Calculated properties

Hf₂Ca₂S₃O₃ [Fmm2] | GAM (remark: doubtful) | mh* (harmonic average over directions) 0.822 m0
ordered Zn₀.₂₅Mg₀.₇₅Se₀.₂₅Te₀.₅S₀.₂₅ [Pm] | r2SCAN+D4 | mh* (harmonic average over directions) 0.608 m0 | highest zone-center phonon frequency of the computed cell 329.8 cm⁻¹ | enthalpy of mixing ΔH_mix from the Pmm2 end members ZnMg₃SeTe₃ and ZnMg₃SeS₃ 22.64 meV per atom
ordered In₀.₂₅Ga₀.₇₅P [P3m1], (101̄0) in-plane biaxial strain of -3%, no out-of-plane cell relaxation | r2SCAN+rVV10 | mh* (harmonic average over directions) 0.336 m0 | strain energy Es 27.40 meV per atom | direction-averaged in-plane stress σip (positive for tension) -7.139 GPa
ordered Mo₀.₇₅W₀.₂₅S₃ [Cm] | r²SCAN | mh* (harmonic average over directions) 0.798 m0
Ga₂MgSe₂S₂ [C2], same cell size and shape as MgAl₂Se₂S₂ | MS2 (remark: doubtful) | mh* (harmonic average over directions) 0.606 m0
H₈N₂ClF [F4̄3m] | BEEF-vdW (remark: doubtful) | mh* (harmonic average over directions) 2.659 m0
ordered LiBaP₀.₅As₀.₅ [P6̄m2] | DFT-LDA | mh* (harmonic average over directions) 0.190 m0 | Hill shear modulus 31.74 GPa | E_VRH 76.86 GPa | C11 90.27 GPa | C12 20.15 GPa
SrCaF2Br2 [P-1] | r²SCAN (remark: doubtful) | mh* (harmonic average over directions) 1.440 m0
In₂SSe₂ [Cc] | optB88-vdW | mh* (harmonic average over directions) 0.475 m0
NbTaSrBa₃O₉ [P3m1] | GGA-PBEsol | mh* (harmonic average over directions) 1.806 m0 | highest zone-center phonon frequency of the computed cell 824.7 cm⁻¹
TlTaF6 [R-3m] | TASK | mh* (harmonic average over directions) 1.646 m0
Ba₄PI₅ [C2/m] | EV93 (remark: doubtful) | mh* (harmonic average over directions) 3.713 m0
MgCaGeSiN₄ [P1], superlattice with 2/2 periodicity | revTPSS | mh* (harmonic average over directions) 1.479 m0
GeSi₅ [C222], (001) in-plane biaxial strain of +3%, no out-of-plane cell relaxation | SG4 (remark: doubtful: the gap is so narrow that the bands may be inverted) | mh* (harmonic average over directions) 0.208 m0
ordered Rb₀.₅Cs₀.₅YS₂ [P6̄m2] | WC | mh* (harmonic average over directions) 0.768 m0
ordered Rb₀.₅K₀.₅Cu₂Cl₂I [Pm], (100) in-plane biaxial strain of +4.5%, no out-of-plane cell relaxation | r²SCAN (remark: doubtful) | mh* (harmonic average over directions) 5.779 m0
Sc₂ZnSe₄ [Fd3̄m] | r²SCAN | mh* (harmonic average over directions) 0.341 m0
NbIn₃S₄ [I4̄3m] | AM05 | mh* (harmonic average over directions) 1.251 m0
Tl₄HClBr₂ [P2/m], same cell size and shape as Cs₄HClBr₂ | GGA-PBEsol (remark: doubtful) | mh* (harmonic average over directions) 1.150 m0
CuAsSe2 [Pna21] | DFT-LDA (remark: doubtful: the gap is so narrow that the bands may be inverted) | mh* (harmonic average over directions) 0.709 m0
CdNa₂Te₂ [P3m1] | BLYP | mh* (harmonic average over directions) 0.284 m0
Al6N5As [R3], +0.5% biaxial strain in the (0001) plane | TASK | mh* (harmonic average over directions) 0.891 m0
CaOF [C2/m] | optB88-vdW (remark: doubtful) | mh* (harmonic average over directions) 8.422 m0
YAlN2 [P4/mmm] | HLE16 | mh* (harmonic average over directions) 0.288 m0